{"compound": "PdAuIn2", "space_group": "P-3m1", "method": "r²SCAN-L", "cell volume [Å³]": 87.47, "number of formula units Z": 1}
{"compound": "TiMo2PtS8", "space_group": "#156", "method": "PBE+D3(BJ)", "unit-cell volume [Å³]": 212.3, "number of atoms in the cell": 12}
{"compound": "Co3Ru3Ni2Cu6", "space_group": "#38", "method": "PBEsol", "cell volume [Å³]": 321.3, "number of formula units Z": 2}
{"compound": "V2TaMoSi4", "space_group": "#25", "method": "HISS", "unit cell volume (Z = 1) [Å³]": 110.5}